Computed values

Within vdW-DF3-opt2, CsLu7S11 [#64] is found to have a volume of the conventional unit cell of 3757 Å³, a number of formula units Z of 8 and a volume per atom of 24.72 Å³.
Within EAM (force field), Ti2Co3Al2 [#160] (remark: doubtful: it relaxed to a cell whose proportions differ from the given one's by over 8%) is found to have a unit cell volume (hexagonal axes, 21 atoms) of 305.1 Å³.
HfTiCSi [#160] was studied in r2SCAN, where its unit cell volume (hexagonal axes, Z = 3) equals 171.7 Å³.
Within r2SCAN+rVV10, Cu3In2Sb4 [P3] is found to have a unit cell volume of 1837 Å³, a number of formula units Z of 8 and a volume per atom of 25.52 Å³.
MgZrSe2 [#194] was studied in SOGGA11, where its volume of the conventional unit cell equals 162.0 Å³ and its number of formula units Z equals 2.
Nb2CuSn [P4/mmm] was studied in SevenNet-l3i5 (machine-learned potential), where its unit cell volume (Z = 1) equals 68.69 Å³ and its volume per atom equals 17.17 Å³.
Pu2O2Te [#164] was studied in PBEsol, where its unit-cell volume (Z = 1) equals 95.08 Å³ and its volume per atom equals 19.02 Å³.
Within PBEsol, Co2VSi2 [#139] is found to have a unit cell volume (10 atoms) of 120.5 Å³.
Within PBE+D4, AlGaP2 [#115] is found to have a conventional cell volume of 80.92 Å³ and a number of formula units Z of 1.
Cu2MgGeSe4 [#82] was studied in PET-OMAD-S (machine-learned potential), where its unit cell volume (16 atoms) equals 356.1 Å³ and its volume per atom equals 22.25 Å³.
Within PET-OMat-S (machine-learned potential), YCu3Al2 [#65] is found to have a volume of the unit cell (Z = 2) of 191.1 Å³.
SbInO3 [#161] was studied in PBEsol, where its unit-cell volume (hexagonal axes) equals 450.4 Å³ and its number of atoms in the cell equals 30.